Computed values

According to DFT-PBEsol, Mn5Co3Ni6 (space group Cm) (remark: doubtful; another spin order may be lower) has a magnetic moment of 2.22 μB/formula unit.
At the r2SCAN+rVV10 level, Sr2SnP2 (space group Pnma) shows a magnetic moment of 0.00 μB/formula unit.